formula  symmetry  theory  result
FeB$_{4}$O$_{7}$  P2$_{1}$/m  r2SCAN+U  linear strain along a (%) per 1% increase in volume 0.33; Δb/b (%) per 1% ΔV/V 0.35; percent expansion of the c axis for 1% volume expansion 0.27
BaGeOF$_{4}$  Pbcm  r²SCAN  linear strain along a (%) per 1% increase in volume 0.59; Δb/b (%) per 1% ΔV/V 0.21; percent expansion of the c axis for 1% volume expansion 0.20
Na5NiO2S  P4/mmm  r²SCAN  linear strain along a (%) per 1% increase in volume 0.40; percent expansion of the c axis for 1% volume expansion 0.20
Hg  P6/mmm  r²SCAN  linear strain along a (%) per 1% increase in volume 0.31; percent expansion of the c axis for 1% volume expansion 0.38
Sm2SCl4  C2/c  r²SCAN  linear strain along a (%) per 1% increase in volume 0.45; Δb/b (%) per 1% ΔV/V 0.38; percent expansion of the c axis for 1% volume expansion 0.17
Dy$_{6}$FeSb$_{2}$  P$\bar{6}$2m  r2SCAN+rVV10  linear strain along a (%) per 1% increase in volume 0.28; percent expansion of the c axis for 1% volume expansion 0.43
lukechangite-(Ce) (Na$_{3}$Ce$_{2}$(CO$_{3}$)$_{4}$F)  -  r2SCAN+U  linear strain along a (%) per 1% increase in volume 0.27; percent expansion of the c axis for 1% volume expansion 0.46
BaSrMgAsP  Cmc2$_{1}$  r2SCAN+rVV10  linear strain along a (%) per 1% increase in volume 0.23; Δb/b (%) per 1% ΔV/V 0.28; percent expansion of the c axis for 1% volume expansion 0.49